Simulation summary

According to DD-RSH-CAM, the S vacancy in Y₃GaS₆ (Cmc2₁) (8b (0.16, 0.03, 0.29)) (remark: further charges may be stable) has a trap level E_t − E_v (2+/+) of 2.77 eV, a trap depth E_c − E_t (2+/+) of 0.77 eV, a trap level E_t − E_v (+/0) of 3.11 eV and a trap depth E_c − E_t (+/0) of 0.42 eV.

At the HSE06 hybrid DFT level, Al on Si's site in α-Si3N4 (P31c) (site 6c at 0.09 0.83 0.29) (remark: further charges may be stable) shows a trap level E_t − E_v (0/−) of 0.74 eV and a trap depth E_c − E_t (0/−) of 5.39 eV.

According to HSE06 hybrid DFT, the O vacancy in HfZrO₄ (Pc) (atomically ordered alloy) has a trap level E_t − E_v (−/2−) of 5.27 eV and a trap depth E_c − E_t (−/2−) of 0.31 eV.

At the HSE06 hybrid DFT level, a F atom occupying an O lattice site in zircon-type ZrSiO₄ (remark: the host may rearrange around F_O(-1)) shows a trap level E_t − E_v (+/−) of 5.41 eV and a trap depth E_c − E_t (+/−) of 1.04 eV.

According to r2SCAN with HSE06 band edges, the O vacancy in layered perovskite La₂Ti₂O₇ (P2₁) (site at 0.4 0.76 0.06, multiplicity 2, Wyckoff letter a) (remark: further charges may be stable) has a trap level E_t − E_v (2+/+) of 3.83 eV, a trap depth E_c − E_t (2+/+) of 0.65 eV, a trap level E_t − E_v (+/0) of 4.02 eV and a trap depth E_c − E_t (+/0) of 0.46 eV.

According to r2SCAN with HSE06 band edges, an interstitial H atom in YZnPO (R3̄m) has a trap level E_t − E_v (+/−) of 0.23 eV and a trap depth E_c − E_t (+/−) of 1.81 eV.

According to r2SCAN meta-GGA, a Si atom occupying a B lattice site adjacent to a C atom occupying a B lattice site in BN (F4̄3m) (remark: at or just beyond a band edge in HSE06) has a trap level E_t − E_v (0/−) of 5.05 eV.

At the HSE06 hybrid DFT level, a Ni atom occupying a Bi lattice site in Bi₂Se₂S (Pnma) (4c (0.01, 0.25, 0.17)) (remark: further charges may be stable) shows a trap level E_t − E_v (3+/−) of 0.76 eV, a trap depth E_c − E_t (3+/−) of 0.77 eV, a trap level E_t − E_v (−/2−) of 0.93 eV and a trap depth E_c − E_t (−/2−) of 0.61 eV.

At the HSE06 hybrid DFT level, Ba vacancy in BaSi7P10 (P1) shows a trap level E_t − E_v (2+/−) of 0.59 eV, a trap depth E_c − E_t (2+/−) of 0.79 eV, a trap level E_t − E_v (−/2−) of 0.72 eV and a trap depth E_c − E_t (−/2−) of 0.66 eV.

According to HSE06 hybrid DFT, a Ni atom occupying a Mg lattice site in pseudobrookite-type MgTi₂O₅ has a trap level E_t − E_v (2+/+) of 0.37 eV, a trap depth E_c − E_t (2+/+) of 4.12 eV, a trap level E_t − E_v (+/0) of 1.41 eV and a trap depth E_c − E_t (+/0) of 3.07 eV.

According to HSE06 hybrid DFT, Li on Zn's site in Mg3ZnO4 (P-43m) (remark: further charges may be stable) has a trap level E_t − E_v (0/−) of 1.13 eV and a trap depth E_c − E_t (0/−) of 3.32 eV.

According to HSE06 hybrid DFT, the S self-interstitial in tetragonal AgGaS₂ has a trap level E_t − E_v (+/0) of 0.35 eV and a trap depth E_c − E_t (+/0) of 1.92 eV.

At the HSE06 hybrid DFT level, Dy on Cd's site in K3Cd2SbO6 (C2/m) (remark: 4f levels left out) shows a trap level E_t − E_v (+/0) of 3.28 eV and a trap depth E_c − E_t (+/0) of 0.05 eV.

At the r2SCAN with HSE06 band edges level, a Cl atom occupying an O lattice site in ilmenite-type MgTiO₃ (remark: further charges may be stable) shows a trap level E_t − E_v (+/0) of 4.05 eV and a trap depth E_c − E_t (+/0) of 1.26 eV.

At the HSE06 hybrid DFT level, the S vacancy in argyrodite Ag₈GeS₆ (site at 0.12 0.27 -0.01, multiplicity 4, Wyckoff letter a) (remark: further charges may be stable) shows a trap level E_t − E_v (2+/0) of 0.39 eV and a trap depth E_c − E_t (2+/0) of 1.14 eV.

According to HSE06 hybrid DFT, an interstitial H atom adjacent to the N vacancy in wurtzite GaN (remark: the atom fills the vacancy) has a trap level E_t − E_v (2+/0) of 2.28 eV and a trap depth E_c − E_t (2+/0) of 0.91 eV.